First-principles data

AlLiRb2F6 (Fm-3m, No. 225), compare: structure by RPBE -> RPBE band gap 7.00 eV